* Sr<sub>2</sub>YGaCr<sub>2</sub>O<sub>7</sub> (Ima2, orthorhombic): r2SCAN+U spontaneous polarization 25.3 μC/cm2, upper-bound estimate of the polarization reversal barrier E<sub>b</sub> 47.9 meV atom⁻¹, potential-well depth of the polar phase (upper limit) 47.9 meV atom⁻¹, upper limit of the intrinsic coercive field 35.6 MV/cm, energy of the nonpolar reference structure relative to the polar phase 47.9 meV atom⁻¹
* Co<sub>3</sub>GaAl<sub>2</sub> (P4/mmm, tetragonal): r²SCAN percent expansion of the a axis for 1% volume expansion 0.35, Δc/c<sub>0</sub> in percent at a ΔV/V<sub>0</sub> of 1% 0.29
* Rb<sub>2</sub>Pt (Fm-3m, cubic): TASK (remark: doubtful) harmonic average of the effective mass of holes over crystal directions 7.831 m_e
* IGZO (P2/m, monoclinic), F<sub>i</sub>-Li<sub>Zn</sub> complex, ordered arrangement of the alloy atoms: HSE06 (remark: Li_Zn–F_i can rearrange into a lower defect) total magnetisation (charge state +1) 3 μB, total magnetisation (charge state -1) 1 μB, total magnetisation (charge state -2) 0 μB